TiO2(101) [I41/amd]/DyCl3(021) heterointerface / r²SCAN+rVV10 with HSE06 band edges (remark: 4f levels left out) / valence offset (film less substrate): -0.305 eV / conduction offset (film less substrate): -1.50 eV
I-42d ZnSiAs2(100) on P-4m2 Si3Ge(110) [diamond structure (100)], fit 3 / r²SCAN+rVV10 with dielectric-dependent hybrid r²SCAN band edges (remark: not checked against measurements) / valence offset (film less substrate): -0.02 eV / conduction offset (film less substrate): 0.95 eV